formula; space group; theory; result
La₃Al₂RhO₉; #164; r2SCAN; "average QTAIM atomic volume of La 17.1 Å3; average QTAIM atomic volume of Al 3.0 Å3; average QTAIM atomic volume of Rh 10.4 Å3; average QTAIM atomic volume of O 11.3 Å3"
Mn₄Sb₃Te; #187; r2SCAN; "average QTAIM atomic volume of Mn 13.8 Å3; average QTAIM atomic volume of Sb 30.4 Å3; average QTAIM atomic volume of Te 34.1 Å3"
CeIn₂WO₈; #65; r2SCAN; "average QTAIM atomic volume of Ce 15.9 Å3; average QTAIM atomic volume of In 11.8 Å3; average QTAIM atomic volume of W 8.7 Å3; average QTAIM atomic volume of O 13.7 Å3"
Sc₄GaSiN₂; #187; r2SCAN; "average QTAIM atomic volume of Sc 10.3 Å3; average QTAIM atomic volume of Ga 27.1 Å3; average QTAIM atomic volume of Si 25.5 Å3; average QTAIM atomic volume of N 14.5 Å3"
CsGaVF₆; #149; r²SCAN+U; "average QTAIM atomic volume of Cs 36.9 Å3; average QTAIM atomic volume of Ga 6.5 Å3; average QTAIM atomic volume of V 11.0 Å3; average QTAIM atomic volume of F 15.8 Å3"
YScPd14; P4/mmm; r2SCAN; "average QTAIM atomic volume of Y 12.6 Å3; average QTAIM atomic volume of Sc 9.9 Å3; average QTAIM atomic volume of Pd 16.3 Å3"
SrF₃; #63; r2SCAN; "average QTAIM atomic volume of Sr 15.9 Å3; average QTAIM atomic volume of F 13.8 Å3"
FeRh₂Se₄; #12; r2SCAN; "average QTAIM atomic volume of Fe 11.3 Å3; average QTAIM atomic volume of Rh 15.5 Å3; average QTAIM atomic volume of Se 22.9 Å3"
Ca₂NiCoSi₄O₁₂; #5; r²SCAN+U; "average QTAIM atomic volume of Ca 11.6 Å3; average QTAIM atomic volume of Ni 8.7 Å3; average QTAIM atomic volume of Co 8.9 Å3; average QTAIM atomic volume of Si 2.8 Å3; average QTAIM atomic volume of O 14.0 Å3"
MgRhIn; P42/mmc; r2SCAN; "average QTAIM atomic volume of Mg 7.0 Å3; average QTAIM atomic volume of Rh 27.2 Å3; average QTAIM atomic volume of In 26.5 Å3"
NiIr₅; #8; r2SCAN; "average QTAIM atomic volume of Ni 9.8 Å3; average QTAIM atomic volume of Ir 14.6 Å3"
C₁₈H₁₆N₂O₂; #2; r²SCAN+rVV10; "average QTAIM atomic volume of C 10.7 Å3; average QTAIM atomic volume of H 5.8 Å3; average QTAIM atomic volume of O 15.8 Å3; average QTAIM atomic volume of N 14.2 Å3"
Y₆ZnSn₂; #189; r2SCAN; "average QTAIM atomic volume of Y 21.1 Å3; average QTAIM atomic volume of Zn 38.3 Å3; average QTAIM atomic volume of Sn 45.2 Å3"
Ba₃AuBi₃; #44; r²SCAN+rVV10; "average QTAIM atomic volume of Ba 31.1 Å3; average QTAIM atomic volume of Au 33.8 Å3; average QTAIM atomic volume of Bi 46.2 Å3"
MnGe2F6; P21/c; r²SCAN+U; "average QTAIM atomic volume of Mn 10.2 Å3; average QTAIM atomic volume of Ge 20.8 Å3; average QTAIM atomic volume of F 16.1 Å3"
Am2Hf2O7; Fd-3m; r2SCAN; "average QTAIM atomic volume of Am 17.5 Å3; average QTAIM atomic volume of Hf 10.0 Å3; average QTAIM atomic volume of O 13.5 Å3"
TlZnGaCl4; P21/m; r²SCAN+rVV10; "average QTAIM atomic volume of Tl 30.9 Å3; average QTAIM atomic volume of Zn 11.8 Å3; average QTAIM atomic volume of Ga 24.9 Å3; average QTAIM atomic volume of Cl 29.7 Å3"
MgNi10P3; Fm-3m; r2SCAN; "average QTAIM atomic volume of Mg 5.6 Å3; average QTAIM atomic volume of Ni 12.2 Å3; average QTAIM atomic volume of P 12.4 Å3"
Nb6SnSb; Pm-3; r2SCAN; "average QTAIM atomic volume of Nb 17.1 Å3; average QTAIM atomic volume of Sn 22.3 Å3; average QTAIM atomic volume of Sb 23.2 Å3"
CaAu₂Al₃; #12; r2SCAN; "average QTAIM atomic volume of Ca 14.8 Å3; average QTAIM atomic volume of Au 36.9 Å3; average QTAIM atomic volume of Al 11.1 Å3"
PtSe₂F; #2; r²SCAN+rVV10; "average QTAIM atomic volume of Pt 18.8 Å3; average QTAIM atomic volume of Se 21.5 Å3; average QTAIM atomic volume of F 14.2 Å3"
CeEuP₂; #166; r²SCAN+rVV10; "average QTAIM atomic volume of Ce 20.0 Å3; average QTAIM atomic volume of Eu 19.5 Å3; average QTAIM atomic volume of P 30.4 Å3"
Ta₅Ga₂Al; #140; r2SCAN; "average QTAIM atomic volume of Ta 17.2 Å3; average QTAIM atomic volume of Ga 17.1 Å3; average QTAIM atomic volume of Al 12.1 Å3"
Ba₂PdGa; #160; r²SCAN+rVV10; "average QTAIM atomic volume of Ba 48.0 Å3; average QTAIM atomic volume of Pd 29.6 Å3; average QTAIM atomic volume of Ga 26.6 Å3"